Computed values

With r²SCAN with HSE06 band edges, we obtain for a Va_B center in B1 F1 N2 Sr2 (Pnma, No. 62) (in the growth that favours it most) a formation energy with Fermi level at valence band top (charge +3) of -1.45 eV, a formation energy with Fermi level at valence band top (charge +2) of -1.66 eV, a formation energy with Fermi level at valence band top (charge +1) of -0.77 eV, a formation energy with Fermi level at valence band top (charge 0) of 1.68 eV, a formation energy with Fermi level at valence band top (charge -1) of 4.46 eV and a formation energy with Fermi level at valence band top (charge -2) of 8.49 eV.
Calculations on a La_Ca center in orthorhombic perovskite calcium zirconate (in the growth that favours it most) with r²SCAN with HSE06 band edges (remark: further charges may be stable) yield a formation energy with Fermi level at valence band top (charge +1) of -4.60 eV.
With r²SCAN with HSE06 band edges, we obtain for a La_Ca center in Ag1 Ca1 S3 Sc1 (P21/m, No. 11) (in the growth that favours it most) a formation energy with Fermi level at valence band top (charge +1) of -0.53 eV and a formation energy with Fermi level at valence band top (charge 0) of 1.01 eV.
With r²SCAN with HSE06 band edges, we obtain for a Cl_S center in Nd10 S19 (P42/n, No. 86) (site 2a at 0.25 0.25 0.25, in the growth that favours it most) a formation energy with Fermi level at valence band top (charge +1) of -0.41 eV and a formation energy with Fermi level at valence band top (charge 0) of 0.76 eV.
Calculations on a Sb_La center in Ba2 La1 O6 Sb1 (R-3, No. 148) (in the growth that favours it most) with r²SCAN with HSE06 band edges yield a formation energy with Fermi level at valence band top (charge -4) of 18.25 eV.
Calculations on Mg on Na's site in K3NaTh2O6 (C2/c) (in the growth that favours it most) with r²SCAN with HSE06 band edges yield a formation energy with Fermi level at valence band top (charge +1) of -1.65 eV.
Calculations on a Va_Si center in La2 O9 Si1 Ti2 (C2/m, No. 12) (in the growth that favours it most) with r²SCAN with HSE06 band edges yield a formation energy with Fermi level at valence band top (charge +3) of 0.30 eV, a formation energy with Fermi level at valence band top (charge +2) of 1.24 eV, a formation energy with Fermi level at valence band top (charge +1) of 2.61 eV, a formation energy with Fermi level at valence band top (charge 0) of 4.24 eV and a formation energy with Fermi level at valence band top (charge -1) of 6.19 eV.
With r²SCAN with HSE06 band edges, we obtain for Cl on O's site in BaTeO3 (P21/m) (site 2e at 0.85 0.25 0.89, in the growth that favours it most) (remark: further charges may be stable) a formation energy with Fermi level at valence band top (charge +1) of -1.08 eV.
With r²SCAN with HSE06 band edges, we obtain for a Cr_Ga center in quartz-type gallium arsenate (in the growth that favours it most) a formation energy with Fermi level at valence band top (charge -3) of 17.17 eV.
Calculations on a Va_Sc center in Ag1 Sc1 Se3 Sr1 (Pnma, No. 62) (in the growth that favours it most) with r²SCAN with HSE06 band edges yield a formation energy with Fermi level at valence band top (charge -3) of 2.83 eV.
With r²SCAN with HSE06 band edges, we obtain for an Al_Zn center in Mg2 S1 Se2 Zn1 (Cmc21, No. 36) (in the growth that favours it most) (remark: further charges may be stable) a formation energy with Fermi level at valence band top (charge +1) of -2.26 eV and a formation energy with Fermi level at valence band top (charge -1) of 4.95 eV.
Calculations on a Va_Ga center in ordered AgGaSe1.5S0.5 (C2, No. 5) (in the growth that favours it most) with r²SCAN with HSE06 band edges yield a formation energy with Fermi level at valence band top (charge +3) of 1.95 eV, a formation energy with Fermi level at valence band top (charge +2) of 1.86 eV, a formation energy with Fermi level at valence band top (charge +1) of 1.89 eV, a formation energy with Fermi level at valence band top (charge 0) of 2.02 eV, a formation energy with Fermi level at valence band top (charge -1) of 2.76 eV and a formation energy with Fermi level at valence band top (charge -3) of 4.92 eV.